First-principles data

Within PBE, LiVF₃ (R3c) is found to have a maximum on-site magnetic moment of 2.25 μB, a μ_0M_s of 0.62 T and an E(lowest non-FM order) − E(FM) of 2.5 meV per magnetic atom.

ordered GaSn₀.₅Ge₀.₅O₄B (P2₁/m) was studied in r2SCAN+rVV10, where its E_form equals -2.09 eV per atom.

Within PET-OMat-S (machine-learned potential), Zr₂CB (P-3m1) is found to have a bulk modulus B0 of 186 GPa.

Within PBE+D3(BJ), ordered MgS₀.₅Te₀.₅ (R3m) (remark: doubtful: it includes the strain energy of another functional's geometry) is found to have an E_form of -1.10 eV per atom.